SrRu0.5Ti0.5O3 (Pm-3m), random solid solution by r2SCAN => formation energy -2.76 eV/atom
Ba2AuS2Br (R-3m) by LDA (remark: doubtful: it includes the strain energy of another functional's geometry) => formation energy -1.63 eV/atom